Simulation summary

Pm-3m TaIr3(110) on F-43m ZnS(110) by r2SCAN+rVV10 with HSE06 band edges (remark: this method failed a lab check: a barrier's change between two metals on one substrate) → electron barrier 1.43 eV, hole barrier 1.97 eV
interface between YGe and BeTe(001) by r2SCAN with HSE06 band edges (remark: this method failed its lab check) → electron barrier 1.33 eV, hole barrier 1.08 eV
Si0.7Sc0.3O1.85 gate dielectric on Si by r2SCAN with hybrid band edges (remark: a learned potential made the glass; this method failed its lab check) → electron barrier 2.413 eV, hole barrier 4.725 eV
Pd3Sn(110) on top of CaSnF6(01-12) by r2SCAN+rVV10 with HSE06 band edges (remark: this method failed a lab check: a barrier's change between two metals on one substrate) → electron barrier 1.14 eV, hole barrier 6.83 eV
PtTe2/1L-h-BN junction by r2SCAN+rVV10 with HSE06 band edges → electron barrier 3.15 eV, hole barrier 2.47 eV
monolayer WSSe (S side down) on Sn(101) by r2SCAN+rVV10 with HSE06 band edges (remark: this method failed a lab check: a barrier's change between two contacts, against spectra) → electron barrier 0.557 eV, hole barrier 1.373 eV
Ca(111)/CaO(001) (rock salt type) stack by r2SCAN+rVV10 with HSE06 band edges → electron barrier 1.34 eV
P-62m Pt2Ge(10-10) on I-42d CuPN2(110) by r2SCAN+rVV10 with HSE06 band edges (remark: this method failed a lab check: a barrier's change between two metals on one substrate) → electron barrier 2.12 eV, hole barrier 1.17 eV
Mo2C(010) on top of Ag4SiO4(110) by r2SCAN+rVV10 with HSE06 band edges (remark: this method failed a lab check: a barrier's change between two metals on one substrate) → electron barrier 0.496 eV, hole barrier 1.30 eV
FeSn(10-10) on top of TiO2(101) [P42/mnm] by r2SCAN+rVV10 with HSE06 band edges (remark: this method failed a lab check: a barrier's change between two metals on one substrate) → electron barrier 0.459 eV, hole barrier 2.92 eV
Ag(111) on top of GeS(100) by r2SCAN+rVV10 with HSE06 band edges (remark: this method failed a lab check: a barrier's change between two metals on one substrate) → electron barrier 0.731 eV, hole barrier 0.958 eV
V(111) on top of Rb2SnCl6(111) by r2SCAN+rVV10 with HSE06 band edges (remark: this method failed a lab check: a barrier's change between two metals on one substrate) → electron barrier -0.348 eV, hole barrier 4.12 eV
interface between Lu and SiGe(100) by r2SCAN with HSE06 band edges → electron barrier 0.22 eV, hole barrier 0.81 eV
Zn(0001) on top of Ag2O(110) by r2SCAN+rVV10 with HSE06 band edges (remark: this method failed a lab check: a barrier's change between two metals on one substrate) → electron barrier 0.24 eV, hole barrier 0.79 eV
ZrSi(001) on top of AlN(10-10) by r2SCAN+rVV10 with HSE06 band edges (remark: this method failed a lab check: a barrier's change between two metals on one substrate) → electron barrier 2.29 eV, hole barrier 3.36 eV
Pnma PtSi(100) on I4/mmm Ba2ZrS4(001), fit 2 by r2SCAN+rVV10 with HSE06 band edges (remark: this method failed a lab check: a barrier's change between two metals on one substrate) → electron barrier -0.510 eV, hole barrier 1.87 eV